Computed values

When electrons in the conduction band of AlBaF6In [P3m1] is calculated with r²SCAN with spin–orbit coupling, the Seebeck coefficient (1e+18 cm⁻³ doping, 600 K) is -704 μV/K, the Seebeck coefficient (1e+19 cm⁻³ doping, 600 K) is -506 μV/K, the Seebeck coefficient (1e+20 cm⁻³ doping, 600 K) is -314 μV/K and the Seebeck coefficient (1e+21 cm⁻³ doping, 600 K) is -144 μV/K.